When Mn8N in I4/mmm, no. 139 is calculated with r²SCAN, the nearest-neighbour bond length d(Mn–N) is 1.94 Å and the Mn–Mn nearest-neighbor distance is 2.64 Å.
We ran r²SCAN on CaLu2S4 in Pnma and found that its bulk modulus divided by modulus of rigidity is 1.83, its vl is 4.74 km/s, its transverse acoustic velocity is 2.67 km/s, its average acoustic velocity is 2.97 km/s, its T_Debye is 312 K and its κ_min is 0.70 W/m-K.
When CaMo2O4 in I4_1/amd, no. 141 (+2.4% uniaxial strain along [100]) is calculated with r²SCAN, the lowest Γ-point phonon frequency excluding acoustic modes (imaginary reported as negative) is -170.3 1/cm.
In experiments on MnB (Pnma), the Debye temperature is 356 K (calorimetric, low-temperature specific heat). We ran r²SCAN on beta-manganese monoboride and found that its phonon cutoff frequency is 782 1/cm, its mean phonon frequency is 437 1/cm, its Debye temperature from the mean phonon frequency is 838 K, its max. phononic bandgap width is 144 1/cm, its E_ZPE is 81.2 meV per atom and its specific heat cv at 298 K is 0.526 kJ/(kg K).
When Sr4CaF10 in I4/m is calculated with r²SCAN, the nearest-neighbour bond length d(Ca–F) is 2.40 Å and the nearest-neighbour bond length d(Sr–F) is 2.49 Å.
We ran r²SCAN on ordered Ge0.5Si0.5O2 in I-4, no. 82 and found that its E_hull is 50 meV per atom, its cohesive energy is 5.69 eV/atom and its crystal density is 2.98 g/cm3.
We ran r²SCAN on LaEuPd4Si4 in P4/mmm, no. 123 and found that its free-carrier plasma frequency is 3.73 eV, its root mean square (RMS) electron velocity on the Fermi surface is 3.91 ×10⁵ m/s, its ρ0λ product is 15.5 ×10⁻¹⁶ Ω m², its minimum plasma energy ħω_p is 3.68 eV, its ħω_p (max) is 3.82 eV and its ρλ product along the best axis is 14.0 ×10⁻¹⁶ Ω m².
We ran r²SCAN on MgPd3Al6 in P2_1/m, no. 11 and found that its bare Drude plasma energy is 4.36 eV, its smallest principal value of unscreened ħω_p is 2.95 eV, its lowest bulk plasmon energy is 16.12 eV, its plasmonic FOM (−Re ε/Im ε) at 633 nm is 0.08, its total solar absorptance of an opaque surface is 38 % and its T_vis of a 10 nm film is 21 %.
When C16H28Cl6MnN4 in P-1, no. 2 is calculated with r²SCAN+rVV10, the formation energy per atom is -0.36 eV/atom.
When LaCuZnFeO6 in Pc, no. 7 is calculated with r²SCAN+U, the EFG tensor eigenvalue Vzz for Fe is -5.13 ×10²¹ V/m² and the iron electric field gradient (EFG) asymmetry parameter is 0.06.
We ran r²SCAN on Ti2Ni2RhIrAl2 in P-4m2, no. 115 and found that its C11 is 338 GPa, its C12 is 90.9 GPa, its C13 is 172 GPa, its C33 is 256 GPa, its C44 is 123 GPa and its C66 is 42.0 GPa.
When the (110) surface of CrB-type YCo in Cmcm (ending in Y over Co) is calculated with r²SCAN, the surface energy is 1.50 J m-2.
We ran GGA-PBEsol on tantalum monosulfide in R-3m, no. 166 and found that its volume is 15.2 Å3/atom.
We ran r²SCAN on Ga2IrO6 in Pnnm, no. 58 and found that its volume is 10.7 Å3/atom.
When YMg2Ag2Sn2 in R-3m is calculated with r²SCAN, the spectral reflectance R(λ) at 450 nm is 54 %, the spectral reflectance R(λ) at 550 nm is 52 %, the spectral reflectance R(λ) at 633 nm is 52 % and the spectral reflectance R(λ) at 650 nm is 52 %.
We ran r²SCAN on Li2BaU2S7 in I4/mmm and found that its formation energy per atom is -1.73 eV/atom.